Simulation summary

Formula; Space group; Functional; Result
VCoPdPt; I-4m2; DFT-r2SCAN; "mean Bader basin volume (V) 9.6 Å³; mean Bader basin volume (Co) 11.5 Å³; mean Bader basin volume (Pd) 15.4 Å³; mean Bader basin volume (Pt) 18.4 Å³"
BaCuS3; P21; r2SCAN+rVV10; "mean Bader basin volume (Ba) 26.3 Å³; mean Bader basin volume (Cu) 13.8 Å³; mean Bader basin volume (S) 26.7 Å³"
LaRe2Si2; Imma; DFT-r2SCAN; "mean Bader basin volume (La) 21.1 Å³; mean Bader basin volume (Re) 16.9 Å³; mean Bader basin volume (Si) 18.9 Å³"
K2Pb2US6; C2/m, No. 12; r2SCAN+rVV10; "mean Bader basin volume (K) 21.8 Å³; mean Bader basin volume (Pb) 24.9 Å³; mean Bader basin volume (U) 17.5 Å³; mean Bader basin volume (S) 33.1 Å³"
SrCaY2Te4; P2/m, No. 10; r2SCAN+rVV10; "mean Bader basin volume (Sr) 19.5 Å³; mean Bader basin volume (Ca) 15.0 Å³; mean Bader basin volume (Y) 17.5 Å³; mean Bader basin volume (Te) 45.0 Å³"
Fr3La(PO4)2; P-3m1, No. 164; DFT-r2SCAN; "mean Bader basin volume (Fr) 37.1 Å³; mean Bader basin volume (La) 19.1 Å³; mean Bader basin volume (P) 2.8 Å³; mean Bader basin volume (O) 17.2 Å³"
Y5Sc5Si6; Amm2, No. 38; DFT-r2SCAN; "mean Bader basin volume (Y) 17.8 Å³; mean Bader basin volume (Sc) 12.7 Å³; mean Bader basin volume (Si) 31.9 Å³"
LaAl3Ge2; P63/mmc, No. 194; DFT-r2SCAN; "mean Bader basin volume (La) 23.3 Å³; mean Bader basin volume (Al) 14.1 Å³; mean Bader basin volume (Ge) 27.4 Å³"
YPt4In6; I-42m; DFT-r2SCAN; "mean Bader basin volume (Y) 17.3 Å³; mean Bader basin volume (Pt) 24.6 Å³; mean Bader basin volume (In) 21.1 Å³"
AgTi(SO4)2; C2/m, No. 12; r2SCAN+U; "mean Bader basin volume (Ag) 20.1 Å³; mean Bader basin volume (Ti) 8.2 Å³; mean Bader basin volume (S) 3.5 Å³; mean Bader basin volume (O) 15.0 Å³"
C7H3CdNO4; P21/c, No. 14; r2SCAN+rVV10; "mean Bader basin volume (Cd) 15.2 Å³; mean Bader basin volume (C) 8.3 Å³; mean Bader basin volume (O) 15.6 Å³; mean Bader basin volume (N) 13.9 Å³; mean Bader basin volume (H) 5.5 Å³"
AgBiCoF6; P-31c, No. 163; r2SCAN+U; "mean Bader basin volume (Ag) 20.7 Å³; mean Bader basin volume (Bi) 18.4 Å³; mean Bader basin volume (Co) 9.3 Å³; mean Bader basin volume (F) 14.9 Å³"
FeAs4; C2221, No. 20; DFT-r2SCAN; "mean Bader basin volume (Fe) 11.4 Å³; mean Bader basin volume (As) 19.1 Å³"
Sr5V3O13; P63/m; DFT-r2SCAN; "mean Bader basin volume (Sr) 17.1 Å³; mean Bader basin volume (V) 7.5 Å³; mean Bader basin volume (O) 16.8 Å³"
TlBi3O4Br2; Amm2, No. 38; DFT-r2SCAN; "mean Bader basin volume (Tl) 26.9 Å³; mean Bader basin volume (Bi) 21.0 Å³; mean Bader basin volume (O) 13.7 Å³; mean Bader basin volume (Br) 34.3 Å³"
Ta3NbGa2B2; P3m1, No. 156; DFT-r2SCAN; "mean Bader basin volume (Ta) 14.3 Å³; mean Bader basin volume (Nb) 14.1 Å³; mean Bader basin volume (Ga) 19.4 Å³; mean Bader basin volume (B) 11.8 Å³"
Dy6Zn23; Fm-3m, No. 225; DFT-r2SCAN; "mean Bader basin volume (Dy) 18.8 Å³; mean Bader basin volume (Zn) 16.3 Å³"
Hf3ZnO; Cmcm, No. 63; DFT-r2SCAN; "mean Bader basin volume (Hf) 16.7 Å³; mean Bader basin volume (Zn) 20.7 Å³; mean Bader basin volume (O) 10.2 Å³"
YAu3Zn2; P63/mmc, No. 194; DFT-r2SCAN; "mean Bader basin volume (Y) 15.1 Å³; mean Bader basin volume (Au) 22.9 Å³; mean Bader basin volume (Zn) 13.7 Å³"
Ca2PdPtGe4; Amm2, No. 38; DFT-r2SCAN; "mean Bader basin volume (Ca) 13.4 Å³; mean Bader basin volume (Pd) 20.8 Å³; mean Bader basin volume (Pt) 24.0 Å³; mean Bader basin volume (Ge) 20.7 Å³"
NbNi9Cu2; P4/mmm; DFT-r2SCAN; "mean Bader basin volume (Nb) 11.9 Å³; mean Bader basin volume (Ni) 11.2 Å³; mean Bader basin volume (Cu) 10.7 Å³"
Cs2Mn3Se4; Ibam, No. 72; r2SCAN+rVV10; "mean Bader basin volume (Cs) 36.0 Å³; mean Bader basin volume (Mn) 14.6 Å³; mean Bader basin volume (Se) 36.1 Å³"
CaY2Si2; P4/mbm, No. 127; DFT-r2SCAN; "mean Bader basin volume (Ca) 14.6 Å³; mean Bader basin volume (Y) 19.8 Å³; mean Bader basin volume (Si) 31.7 Å³"
CaMn3(CO3)4; R32, No. 155; r2SCAN+U; "mean Bader basin volume (Ca) 12.5 Å³; mean Bader basin volume (Mn) 10.2 Å³; mean Bader basin volume (C) 3.0 Å³; mean Bader basin volume (O) 13.8 Å³"
CsCdIn2Cl5; I4/mcm, No. 140; r2SCAN+rVV10; "mean Bader basin volume (Cs) 34.7 Å³; mean Bader basin volume (Cd) 19.1 Å³; mean Bader basin volume (In) 28.5 Å³; mean Bader basin volume (Cl) 30.9 Å³"
Fr2PtI6; Fm-3m, No. 225; r2SCAN+rVV10; "mean Bader basin volume (Fr) 41.8 Å³; mean Bader basin volume (Pt) 18.6 Å³; mean Bader basin volume (I) 45.0 Å³"
Y6SbAs2P3; C2/m, No. 12; DFT-r2SCAN; "mean Bader basin volume (Y) 15.5 Å³; mean Bader basin volume (Sb) 38.3 Å³; mean Bader basin volume (As) 33.9 Å³; mean Bader basin volume (P) 32.0 Å³"
Ca8As5Se; I-4, No. 82; r2SCAN+rVV10; "mean Bader basin volume (Ca) 14.4 Å³; mean Bader basin volume (As) 39.5 Å³; mean Bader basin volume (Se) 37.1 Å³"
CrFeCo14; P4/mmm, No. 123; DFT-r2SCAN; "mean Bader basin volume (Cr) 10.0 Å³; mean Bader basin volume (Fe) 10.5 Å³; mean Bader basin volume (Co) 11.1 Å³"
Er-123 (Ba2ErCu3O7); -; DFT-r2SCAN; "mean Bader basin volume (Ba) 21.7 Å³; mean Bader basin volume (Er) 12.1 Å³; mean Bader basin volume (Cu) 10.3 Å³; mean Bader basin volume (O) 12.0 Å³"
BaIrF6 (barium hexafluoroiridate(IV)); R-3m, No. 166; DFT-r2SCAN; "mean Bader basin volume (Ba) 23.0 Å³; mean Bader basin volume (Ir) 12.3 Å³; mean Bader basin volume (F) 13.7 Å³"
SrPtSn3; I4mm, No. 107; DFT-r2SCAN; "mean Bader basin volume (Sr) 20.8 Å³; mean Bader basin volume (Pt) 28.9 Å³; mean Bader basin volume (Sn) 27.2 Å³"